Simulation summary

When monoclinic Ba3Ga2Se6 (No. 15) is calculated with r²SCAN+rVV10, the volume of the unit cell (44 atoms) is 1320 Å³.